Calculated properties

Calculations on K3Sc2UTe6 in C2/m with r2SCAN+rVV10 yield a hull distance of 10 meV atom⁻¹, a cohesive energy of 4.08 eV/atom, a density ρ of 4.97 g/cc and a formation energy per atom including spin-orbit coupling of -1.380 eV/atom.
With r2SCAN+rVV10, we obtain for CmCl5 in P-1, no. 2 a hull distance of 88 meV atom⁻¹, a cohesive energy of 3.52 eV/atom, a density ρ of 4.00 g/cc, a total magnetization of 0.00 μB per formula unit and a formation energy per atom including spin-orbit coupling of -1.721 eV/atom.
Calculations on NNa2O2P in Cmc21, no. 36 with r2SCAN yield a hull distance of 0.0 meV atom⁻¹, a cohesive energy of 4.53 eV/atom and a density ρ of 2.73 g/cc.
With r2SCAN+rVV10, we obtain for C17H15BrO4 in P-1 a hull distance of 231 meV atom⁻¹, a cohesive energy of 5.04 eV/atom and a density ρ of 1.63 g/cc.
With r2SCAN+U, we obtain for cobalt(III) phosphate (CoPO4) in P21, no. 4 a hull distance of 76 meV atom⁻¹ and a density ρ of 2.78 g/cc.
Calculations on nickel manganite (NiMn2O4) in P1, no. 1 with r2SCAN+U yield a hull distance of 28 meV atom⁻¹ and a density ρ of 5.18 g/cc.
Calculations on F6O6Sb4Zn3 in I-43m, no. 217 with r2SCAN yield a hull distance of 0.0 meV atom⁻¹, a cohesive energy of 3.92 eV/atom, a density ρ of 5.45 g/cc and a formation energy per atom including spin-orbit coupling of -1.971 eV/atom.
With r2SCAN, we obtain for BrCuLaNb2O7 in P4/mmm, no. 123 a hull distance of 37 meV atom⁻¹, a cohesive energy of 6.13 eV/atom and a density ρ of 5.43 g/cc.
Calculations on F8Na2PuTh in I-4m2, no. 119 with r2SCAN+U yield a hull distance of 43 meV atom⁻¹ and a density ρ of 6.24 g/cc.
With r2SCAN+U+rVV10, we obtain for Cl6CrPbTl in P312, no. 149 a hull distance of 78 meV atom⁻¹, a density ρ of 4.21 g/cc and a formation energy per atom including spin-orbit coupling of -1.243 eV/atom.
Calculations on Br2ClLi2Rb in Cmcm, no. 63 with r2SCAN+rVV10 yield a hull distance of 40 meV atom⁻¹, a cohesive energy of 3.30 eV/atom and a density ρ of 3.03 g/cc.
With r2SCAN+rVV10, we obtain for Cl6InPdRb in P312, no. 149 a hull distance of 49 meV atom⁻¹, a cohesive energy of 3.14 eV/atom and a density ρ of 3.24 g/cc.
With r2SCAN, we obtain for Na2CePrS4 in P2/m (remark: 4f levels left out) a hull distance of 0.0 meV atom⁻¹, a density ρ of 3.79 g/cc and a total magnetization excluding the 4f moments of praseodymium of 1 μB per formula unit.
Calculations on As2Co2O8Sr in R-3, no. 148 with r2SCAN+U yield a hull distance of 19 meV atom⁻¹ and a density ρ of 5.04 g/cc.
With r2SCAN, we obtain for Pr2PuN4 in Pbam (remark: 4f levels left out) a hull distance of 0.0 meV atom⁻¹, a density ρ of 8.85 g/cc and a total magnetic moment without the 4f contribution of 0.00 μB per formula unit.
With r2SCAN+rVV10, we obtain for Sr(OH)Cl·4H2O in P-1, no. 2 a hull distance of 0.0 meV atom⁻¹, a cohesive energy of 3.82 eV/atom and a density ρ of 2.28 g/cc.
Calculations on Ba2MgSe5Th in Cmc21, no. 36 with r2SCAN+rVV10 yield a hull distance of 20 meV atom⁻¹, a cohesive energy of 4.99 eV/atom, a density ρ of 5.69 g/cc and a formation energy per atom including spin-orbit coupling of -2.085 eV/atom.
With r2SCAN+rVV10, we obtain for caesium antimonide (Cs3Sb) in P63/mmc, no. 194 a hull distance of 29 meV atom⁻¹, a cohesive energy of 1.83 eV/atom, a density ρ of 4.01 g/cc and a formation energy per atom including spin-orbit coupling of -0.553 eV/atom. As measured, Cs3Sb (cubic, Fm-3m) has a density of 4.4 g/cm³.
Calculations on CuO12P3TiZn in R3c, no. 161 with r2SCAN yield a hull distance of 62 meV atom⁻¹, a cohesive energy of 5.22 eV/atom and a density ρ of 3.60 g/cc.
With r2SCAN+U, we obtain for K2PbUBr8 in P2/m a hull distance of 64 meV atom⁻¹ and a density ρ of 4.05 g/cc.
With r2SCAN, we obtain for barium bismuth niobate (BaBi2Nb2O9) in I4/mmm, no. 139 a hull distance of 21 meV atom⁻¹, a cohesive energy of 5.67 eV/atom, a density ρ of 7.67 g/cc and a formation energy per atom including spin-orbit coupling of -2.383 eV/atom.
Calculations on Mg3CdTe4 in P-4m2 with r2SCAN+rVV10 yield a hull distance of 2 meV atom⁻¹, a cohesive energy of 3.00 eV/atom, a density ρ of 4.29 g/cc and a formation energy per atom including spin-orbit coupling of -0.890 eV/atom.
With r2SCAN+U, we obtain for CuF6Hf in C2/m, no. 12 a hull distance of 37 meV atom⁻¹, a density ρ of 4.75 g/cc and a formation energy per atom including spin-orbit coupling of -3.223 eV/atom.
Calculations on C20H12AgN3O3 in P-1 with r2SCAN+rVV10 yield a hull distance of 374 meV atom⁻¹, a cohesive energy of 5.30 eV/atom and a density ρ of 1.81 g/cc.